Computed values

Task: estimate the GGA-PBE result for AlBNP (#156).
Answer: unit cell volume 46.55 Å³ and number of formula units Z 1

Task: estimate the r²SCAN result for EuPt4Ag (#216).
Answer: volume of the conventional unit cell (24 atoms) 436.3 Å³

Task: estimate the r²SCAN result for Ca2SiO4 (Fd-3m).
Answer: volume of the unit cell 677.6 Å³ and number of atoms in the cell 56

Task: estimate the GGA-PBEsol result for Ta7Ni (#139).
Answer: unit-cell volume 268.8 Å³ and number of atoms in the cell 16